First-principles data

Formula, Symmetry, Case, experiment, Functional, Remark, Result
AlCrV₂, P4/mmm, -, -, r²SCAN, -, main component Vzz of the EFG tensor at V -0.61 ×10²¹ V/m²; η of the EFG at V 0.00; magnitude of the V quadrupole coupling constant 0.767 MHz; highest V NQR frequency 0.164 MHz; main component Vzz of the EFG tensor at Cr 2.54 ×10²¹ V/m²; η of the EFG at Cr 0.00
Nb₃TaPN₃, Cm, -, -, GGA-PBEsol, -, D(E) averaged from about 0.4 eV below to about 0.4 eV above EF 0.133 states/eV per atom; highest Gamma-point phonon wavenumber of the calculated cell 547.3 cm⁻¹; mixing enthalpy with respect to Cm TaNb₃P₄ and Cm TaNb₃N₄ 186.4 meV/atom
"trigonal MgO₂H₂ (0001)/hexagonal zinc oxide (0001)A interface, fit 2", -, -, -, r2SCAN+rVV10 with HSE06 band edges, -, ΔEv (MgO₂H₂ relative to ZnO) -1.54 eV; ΔEc (MgO₂H₂ relative to ZnO) 2.48 eV
zinc-blende GaAs, F-43m, B on Ga's site next to Cu on Ga's site, -, HSE, another spin is within 0.1 eV, total magnetisation (charge state 0) 0 μB
Fe₂Mo₄C, Fd3̄m, -, -, r²SCAN, -, Mo 4d PDOS at EF (states/eV/Mo atom) 0.74; Fe 3d PDOS at EF (states/eV/Fe atom) 0.61; C 2p PDOS at EF (states/eV/C atom) 0.10
Ba3Zn4Ga2, C2/m, -, -, r²SCAN, -, atomic volume 27.5 A^3/atom
Ba3Al2Sn4, C2/m, -, -, r²SCAN, -, stiffness coefficient c11 52.1 GPa; stiffness coefficient c12 34.3 GPa; stiffness coefficient c13 16.2 GPa; stiffness coefficient c22 80.9 GPa; stiffness coefficient c23 14.5 GPa; stiffness coefficient c33 84.7 GPa
Au₂LaSrP₂, P3̄m1, -3.6% uniaxial strain along [11-20], -, GGA-PBEsol, -, atomic volume 21.9 A^3/atom
GaLiK₂F₆, Fm3̄m, Gaᵢ, -, HSE, -, (+3/+1) transition level above the valence band 5.71 eV; (+3/+1) transition level below the conduction band 3.32 eV; (+1/0) donor level above the valence band 6.80 eV; (+1/0) donor level below the conduction band 2.23 eV; (0/-1) acceptor level above the valence band 6.99 eV; (0/-1) acceptor level below the conduction band 2.04 eV
Rh₂Sr₂Sb, C2/c, -, -, r2SCAN+rVV10, -, enthalpy of formation -0.67 eV atom⁻¹
GaRh₃Y₂, R3̄m, -, -, r²SCAN, -, width of the hyperbolic region 0.00 eV; interband ε2 averaged over 800–2500 nm 34
AlNa₃P₂, Ibam, -, -, r2SCAN with spin–orbit coupling, -, spin splitting of the valence band 0.00 meV; linear spin-splitting coefficient for holes 0.00 eV Å; SOC-induced conduction-band spin splitting 0.00 meV; SOC-induced spin-splitting parameter α (conduction band) 0.00 eV Å
LiNbO3-type magnesium metastannate, -, -, "MgSnO3 (phase not stated): optical gap = 3.38 eV (film, direct allowed, spray-deposited from 1:1 Mg:Sn solution, annealed at 500 C, Tauc plot)", HSE, -, calculated bandgap energy 4.23 eV
MgS, F-43m, at 600 K, -, r²SCAN, -, phonon frequency below which 50% of the heat is carried 100 cm⁻¹; phonon frequency below which 90% of the heat is carried 182 cm⁻¹
In₂PdCuAu₆, P3m1, 2 + 2 superlattice, -, GGA-PBEsol, -, atomic volume 18.9 A^3/atom
CrAg₃F₇, Cm, -, -, r2SCAN+U, -, B0 60 GPa